First-principles data

C6H14Cl2MnN2O4 [P2_1, No. 4]; r²SCAN+rVV10; B/G: 2.26; longitudinal sound velocity vL: 3.91 km/s; sound velocity vT (shear mode): 2.06 km/s; vm: 2.31 km/s; Debye temperature (ΘD): 320 K; amorphous limit of the lattice thermal conductivity: 0.97 W/(m K)
film of tetragonal TaP(103) on rhombohedral Bi2Te3(0001); r²SCAN+rVV10; shortest nearest-neighbor distance across the interface: 2.98 Å; dipole potential step across the interface: 0.498 eV
Li3YNp2Se6 [C2/m]; DFT-r2SCAN; magnetization M: 0.67 μ_B/atom
PuK2RbBr6 [P2_1/c, No. 14]; r²SCAN+rVV10; μ_Pu: 4.80 μ_B
AlHf2O5 [Cmcm, No. 63]; DFT (LDA) (remark: doubtful: it includes the strain energy of another functional's geometry); formation enthalpy: -3.56 eV atom⁻¹
ilmenite CdTiO3 [R-3], (01-12) surface, against: CdTe; HSE06, as a correction to r²SCAN+rVV10; surface IP (HSE06): 7.32 eV; surface HSE06 electron affinity: 2.68 eV
Ga8Pd4Ba [I4/mmm, No. 139]; DFT-r2SCAN; width of the photon-energy range with hyperbolic dispersion: 0.00 eV; interband ε2 averaged over 800–2500 nm: 46
Au3AsS3 [R3c, No. 161]; DFT-r2SCAN; gold phonon band centre: 72 cm⁻¹; arsenic phonon band centre: 160 cm⁻¹; sulfur phonon band centre: 286 cm⁻¹
CrCeOS2 [C2/m, No. 12]; DFT-r2SCAN; L*: 61; a*: 1; CIELAB b* (+ yellow, − blue): 2; C*: 2
PdK4O4 [I4/m, No. 87]; DFT-r2SCAN; ε2^inter(0.5 eV): 0.97; ε2^inter(0.75 eV): 0.11; ε2^inter(1 eV): 6.3; ε2^inter(1.25 eV): 7.6; ε2^inter(1.5 eV): 2.4; ε2^inter(2 eV): 6.0
AlZnAsSe [R3m, No. 160]; DFT-r2SCAN; volumetric mass density: 4.49 g/cm3; E_hull (compound itself excluded from the hull): 1 meV/atom; E_coh: 3.35 eV atom⁻¹
garnet-type Zn3Ca3Te2O12, lanthanum substitutional on calcium, at the chemical potential limit most favorable to the defect; r²SCAN with HSE06 band edges; defect formation energy of the +1 charge state for EF at the valence band edge: -2.77 eV
Al2Pt2LaB [P4/mmm, No. 123]; DFT (LDA); cell volume per atom: 16.9 Å^3/atom
Im-3m K(100) on P42/mnm MgSb2O6(001); r²SCAN+rVV10 with HSE06 band edges (remark: this method failed a lab check: a barrier's change between two metals on one substrate); Schottky barrier to the conduction band: -0.0881 eV; Schottky barrier to the valence band: 3.36 eV
NiAuRb2F6 [Fm-3m, No. 225]; DFT-r2SCAN; cell volume per atom: 15.3 Å^3/atom
In3AsP2 [Cc], Si on P's site, site 4a at 0.38 0.25 0.63, in the growth that favours it most; r²SCAN+rVV10 with HSE06 band edges; defect formation energy E^f for a mid-gap Fermi level: 0.91 eV
monolayer HfS2 on NiSi2(111); r²SCAN+rVV10; ideal work of separation (unrelaxed): 0.375 J m⁻²; interfacial spacing: 2.862 Å; WF of the contact: 4.641 eV; vacuum level shift on adding the 2D layer: 0.548 eV
SnIn2 [C2/m, No. 12]; DFT-PBEsol (remark: without LO-TO splitting); highest phonon wavenumber at q = 0 (without LO–TO splitting): 112 cm⁻¹
C8H2Mn2O6 [R-3, No. 148]; r²SCAN+rVV10; B/G: 4.03; longitudinal sound velocity vL: 5.25 km/s; sound velocity vT (shear mode): 2.27 km/s; vm: 2.56 km/s; Debye temperature (ΘD): 258 K; amorphous limit of the lattice thermal conductivity: 0.63 W/(m K)
Ag2CdSnS4 [Pmn21]; DFT-HSE06; theoretical smallest direct band-gap energy Eg,dir: 1.41 eV; theoretical Eg^SOC: 1.41 eV; theoretical direct gap Eg,dir with spin-orbit coupling included: 1.41 eV
TiMgLa2O6 [P2_1/c, No. 14]; strained cells' stresses (r²SCAN+U); longitudinal elastic stiffness given to AMSET: 279 GPa
Cs4PH2I3 [Fmm2, No. 42]; DFT-r2SCAN; modulus of elasticity in shear: 7 GPa; tensile modulus: 18 GPa
In in place of Si at the interface of C49-TiSi2(021) on Si(110), 1.19×10¹⁴ per cm²; DFT-HSE06 (remark: a lone dopant may differ; an idealized interface; the same calculation in r2SCAN failed its lab check); electron barrier change due to interface doping, ΦBn(doped) − ΦBn(clean): -0.12 eV
cubic LaS(100)/trigonal BaMg2Sb2(0001) stack; r²SCAN+rVV10 with HSE06 band edges (remark: this method failed a lab check: a barrier's change between two metals on one substrate); Schottky barrier to the conduction band: 0.112 eV; Schottky barrier to the valence band: 1.05 eV